| Formula | Space group | Functional | Computed band gap [eV] |
|---|---|---|---|
| Mg₂La₂Sb₂N | I4/mmm, no. 139 | r2SCAN-L | 0.00 |